Simulation summary

- Cu(IO3)2·2H2O (P21/c): r2SCAN+rVV10 heat capacity Cv at 50 K 48 J/(mol K), heat capacity Cv at 100 K 110 J/(mol K), heat capacity Cv at 200 K 186 J/(mol K), heat capacity Cv at 298 K 231 J/(mol K), heat capacity Cv at 600 K 297 J/(mol K), heat capacity Cv at 1000 K 330 J/(mol K)
- Heusler AlHfPd2 (Fm-3m): r2SCAN heat capacity Cv at 50 K 42.4 J/(mol K), heat capacity Cv at 100 K 72.4 J/(mol K), heat capacity Cv at 200 K 90.8 J/(mol K), heat capacity Cv at 298 K 95.6 J/(mol K), heat capacity Cv at 600 K 98.8 J/(mol K), heat capacity Cv at 1000 K 99.2 J/(mol K)
- MnFe7 (I4/mmm): r2SCAN heat capacity Cv at 50 K 32.8 J/(mol K), heat capacity Cv at 100 K 105.6 J/(mol K), heat capacity Cv at 200 K 166.4 J/(mol K), heat capacity Cv at 298 K 183.2 J/(mol K), heat capacity Cv at 600 K 195.2 J/(mol K), heat capacity Cv at 1000 K 198.4 J/(mol K)
- SrO3 (Aea2): r2SCAN heat capacity Cv at 50 K 18.8 J/(mol K), heat capacity Cv at 100 K 42.4 J/(mol K), heat capacity Cv at 200 K 66.8 J/(mol K), heat capacity Cv at 298 K 78.4 J/(mol K), heat capacity Cv at 600 K 92.4 J/(mol K), heat capacity Cv at 1000 K 96.8 J/(mol K)
- V2La5O12 (C2): r2SCAN+U heat capacity Cv at 50 K 66 J/(mol K), heat capacity Cv at 100 K 173 J/(mol K), heat capacity Cv at 200 K 315 J/(mol K), heat capacity Cv at 298 K 384 J/(mol K), heat capacity Cv at 600 K 446 J/(mol K), heat capacity Cv at 1000 K 464 J/(mol K)
- CrTeS (F-43m): r2SCAN heat capacity Cv at 50 K 22.8 J/(mol K), heat capacity Cv at 100 K 43.8 J/(mol K), heat capacity Cv at 200 K 62.7 J/(mol K), heat capacity Cv at 298 K 68.7 J/(mol K), heat capacity Cv at 600 K 73.2 J/(mol K), heat capacity Cv at 1000 K 74.1 J/(mol K)
- CuMn2P2O8 (P-1): r2SCAN+U heat capacity Cv at 50 K 34 J/(mol K), heat capacity Cv at 100 K 95 J/(mol K), heat capacity Cv at 200 K 173 J/(mol K), heat capacity Cv at 298 K 220 J/(mol K), heat capacity Cv at 600 K 285 J/(mol K), heat capacity Cv at 1000 K 308 J/(mol K)
- L21 GaTiCo2: r2SCAN heat capacity Cv at 50 K 12.0 J/(mol K), heat capacity Cv at 100 K 48.0 J/(mol K), heat capacity Cv at 200 K 81.2 J/(mol K), heat capacity Cv at 298 K 90.8 J/(mol K), heat capacity Cv at 600 K 97.2 J/(mol K), heat capacity Cv at 1000 K 98.8 J/(mol K)
- Zr3Ni4Bi2Sb2 (I-42m): r2SCAN heat capacity Cv at 50 K 75 J/(mol K), heat capacity Cv at 100 K 175 J/(mol K), heat capacity Cv at 200 K 242 J/(mol K), heat capacity Cv at 298 K 260 J/(mol K), heat capacity Cv at 600 K 271 J/(mol K), heat capacity Cv at 1000 K 273 J/(mol K)
- cristobalite-like GeSe2 (I-42d): r2SCAN+rVV10 heat capacity Cv at 50 K 28.5 J/(mol K), heat capacity Cv at 100 K 48.6 J/(mol K), heat capacity Cv at 200 K 65.4 J/(mol K), heat capacity Cv at 298 K 70.2 J/(mol K), heat capacity Cv at 600 K 73.5 J/(mol K), heat capacity Cv at 1000 K 74.4 J/(mol K); vs experiment: GeSe2 (phase not stated): heat capacity 17.007 cal/(mol K) (298 K)
- AlScZn3O6 (R3m): r2SCAN heat capacity Cv at 50 K 26 J/(mol K), heat capacity Cv at 100 K 75 J/(mol K), heat capacity Cv at 200 K 160 J/(mol K), heat capacity Cv at 298 K 207 J/(mol K), heat capacity Cv at 600 K 254 J/(mol K), heat capacity Cv at 1000 K 266 J/(mol K)
- Ni3MnS4 (P-43m): r2SCAN heat capacity Cv at 50 K 35.2 J/(mol K), heat capacity Cv at 100 K 87.2 J/(mol K), heat capacity Cv at 200 K 152.0 J/(mol K), heat capacity Cv at 298 K 175.2 J/(mol K), heat capacity Cv at 600 K 192.8 J/(mol K), heat capacity Cv at 1000 K 196.8 J/(mol K)
- β-Zr2N2S: r2SCAN heat capacity Cv at 50 K 10.5 J/(mol K), heat capacity Cv at 100 K 38.5 J/(mol K), heat capacity Cv at 200 K 77.0 J/(mol K), heat capacity Cv at 298 K 96.5 J/(mol K), heat capacity Cv at 600 K 116.0 J/(mol K), heat capacity Cv at 1000 K 121.5 J/(mol K)
- Cs2HfS3 (Cmcm): r2SCAN+rVV10 heat capacity Cv at 50 K 69.6 J/(mol K), heat capacity Cv at 100 K 103.2 J/(mol K), heat capacity Cv at 200 K 131.4 J/(mol K), heat capacity Cv at 298 K 140.4 J/(mol K), heat capacity Cv at 600 K 147.0 J/(mol K), heat capacity Cv at 1000 K 148.8 J/(mol K)
- GaPd2Zr2Sb (I-42d): r2SCAN heat capacity Cv at 50 K 41.4 J/(mol K), heat capacity Cv at 100 K 99.0 J/(mol K), heat capacity Cv at 200 K 133.8 J/(mol K), heat capacity Cv at 298 K 142.2 J/(mol K), heat capacity Cv at 600 K 147.6 J/(mol K), heat capacity Cv at 1000 K 148.8 J/(mol K)
- Rb2GeF6 (P-3m1): r2SCAN heat capacity Cv at 50 K 63.0 J/(mol K), heat capacity Cv at 100 K 109.8 J/(mol K), heat capacity Cv at 200 K 163.8 J/(mol K), heat capacity Cv at 298 K 189.9 J/(mol K), heat capacity Cv at 600 K 214.2 J/(mol K), heat capacity Cv at 1000 K 220.5 J/(mol K)